According to hybrid DFT (HSE06), orthorhombic KCN (#59) (remark: in the model cell's axes, which needn't be the real crystal's) has an elastic stiffness c11 of 26.4 GPa, an elastic stiffness c12 of 4.4 GPa, an elastic stiffness c13 of 17.3 GPa, an elastic stiffness c33 of 37.7 GPa, an elastic stiffness c44 of 2.2 GPa and an elastic stiffness c66 of 4.9 GPa.

At the PET-OMat-S (machine-learned potential) level, Mg₃SnSe₄ (#121) shows an elastic stiffness c11 of 52.97 GPa, an elastic stiffness c12 of 35.56 GPa, an elastic stiffness c13 of 35.19 GPa, an elastic stiffness c33 of 47.93 GPa and an elastic stiffness c44 of 8.33 GPa.

At the MACE-MPA-0 (machine-learned potential) level, Ti₅Ir₄Al (#123) (remark: doubtful: the cell is unstable against strain in DFT) shows an elastic stiffness c11 of 130.3 GPa, an elastic stiffness c12 of 218.0 GPa, an elastic stiffness c13 of 150.6 GPa, an elastic stiffness c33 of 256.9 GPa and an elastic stiffness c44 of 67.82 GPa.

At the SevenNet-l3i5 (machine-learned potential) level, PbVO2H (P4/mmm) (remark: not the ground state; doubtful: it relaxed to a cell whose proportions differ from the given one's by over 8%) shows an elastic stiffness c11 of 144.2 GPa, an elastic stiffness c12 of 172.5 GPa, an elastic stiffness c13 of 53.22 GPa, an elastic stiffness c33 of 149.4 GPa and an elastic stiffness c44 of 26.93 GPa.

At the DFT (PBEsol) level, BaCdBiH (#129) shows an elastic stiffness c11 of 79.93 GPa, an elastic stiffness c12 of 21.03 GPa, an elastic stiffness c13 of 25.57 GPa, an elastic stiffness c33 of 38.61 GPa, a Poisson's ratio νH in the Hill approximation of 0.286 and a vL (polycrystal) of 2.809 km/s.

At the DFT (LDA) level, SiCl₄ (#217) shows an elastic stiffness c11 of 7.10 GPa, an elastic stiffness c12 of 8.40 GPa and an elastic stiffness c44 of 7.98 GPa.